DFT results

CoSi2 in P-3m1 by PET-MAD-S 1.6 (machine-learned potential) -> volume of the conventional unit cell 35.54 Å³, number of formula units Z 1
aluminum in P-62m, No. 189 by mBEEF -> volume of the conventional unit cell 148.2 Å³, number of atoms in the cell 9
MoPt3Zn2 in P4/mmm, No. 123 by DFT-PBEsol -> volume of the conventional unit cell 85.85 Å³, number of atoms in the cell 6
Ta4NbMo2 in Cmmm, No. 65 by TM -> volume of the conventional unit cell (14 atoms) 247.2 Å³
Rb4SnP2 in R-3m by HSEsol -> volume of the conventional unit cell (hexagonal axes) 829.7 Å³, number of atoms in the cell 21
rhombohedral tricalcium silicate by DFT-PBE -> volume of the conventional unit cell (hexagonal axes, 81 atoms) 1132 Å³
BaCaRu2O6 in Pmn21, No. 31 by SevenNet-0 (machine-learned potential) -> volume of the conventional unit cell 254.3 Å³, number of atoms in the cell 20
Ba4Mg4AlGa3 in I4mm by DFT (r2SCAN) -> volume of the conventional unit cell 744.3 Å³, number of formula units Z 2
TiCoAl in I4mm, No. 107 by DFT-PBEsol -> volume of the conventional unit cell (6 atoms) 79.55 Å³
NiAs-type BaO in P63/mmc by DFT (r2SCAN) -> volume of the conventional unit cell 82.20 Å³, number of atoms in the cell 4
tin monoxide in Pca21, No. 29 by vdW-DF -> volume of the conventional unit cell (8 atoms) 189.6 Å³, volume per atom 23.70 Å³
In3Ga3Sb4As2 in P3m1, No. 156 by r2SCAN-L -> volume of the conventional unit cell 360.5 Å³, number of atoms in the cell 12
bismuth tantalate in C2/c, No. 15 by hybrid DFT (HSE06) -> volume of the conventional unit cell 333.8 Å³, number of atoms in the cell 24
LaZnAs in P63/mmc, No. 194 by HISS -> volume of the conventional unit cell (Z = 2) 134.2 Å³
FePdAs in P4/nmm by DFT-PBEsol -> volume of the conventional unit cell 81.75 Å³, number of atoms in the cell 6, volume per atom 13.63 Å³
LuCrO4 in C2/c by DFT (r2SCAN) -> volume of the conventional unit cell 272.0 Å³, number of formula units Z 4, volume per atom 11.33 Å³
BTO in P21/m, No. 11 by DFT (r2SCAN) -> volume of the conventional unit cell 192.3 Å³, number of formula units Z 2, volume per atom 19.23 Å³
lithium samarium tungstate in I-4, No. 82 by DFT (r2SCAN) -> volume of the conventional unit cell (24 atoms) 303.8 Å³
Tl3VSe2S2 in Fmm2 by r2SCAN+rVV10 -> volume of the conventional unit cell (32 atoms) 885.4 Å³
MgZnGe2As4 in I-4, No. 82 by DFT (LDA) -> volume of the conventional unit cell 375.2 Å³, number of formula units Z 2
PbTaCSn in R3m, No. 160 by DFT (LDA) -> volume of the conventional unit cell (hexagonal axes, Z = 6) 494.1 Å³
carbon in R-3, No. 148 by DFT-PBE -> volume of the conventional unit cell (hexagonal axes) 135.5 Å³, number of atoms in the cell 24, volume per atom 5.644 Å³
ZrMoV4 in F-43m, No. 216 by WC -> volume of the conventional unit cell 360.4 Å³, number of atoms in the cell 24
ZnAsP in C2, No. 5 by r2SCAN+rVV10 -> volume of the conventional unit cell 235.7 Å³, number of formula units Z 4, volume per atom 19.64 Å³